First-principles data

We ran Boltzmann transport at a constant relaxation time (r2SCAN's bands fitted to HSE06's, with spin-orbit coupling) on zinc silicate-III in Pnma (temperature: 900, bands: hse06, doping: 19) and found that its thermopower at 900 K for 10¹⁹ cm⁻³ hole doping within the constant scattering time approximation is 615 uV/K, its conductivity effective mass m*c for 10¹⁹ cm⁻³ p-type doping at 900 K is 4.37 mₑ, its hole Fermi-surface complexity factor (carrier density 10¹⁹ cm⁻³, T = 900 K) is 0.9, its peak thermoelectric power factor (PF) for holes at 900 K with a constant relaxation time of 10 fs is 29.8 μW/(cm K²), its maximum p-type power factor along the best axis at 900 K (τ = 10 fs) is 40.0 μW/(cm K²) and its ratio of the maximum p-type power factor along the best axis to the worst-axis power factor at the same carrier concentration and 900 K is 1.7.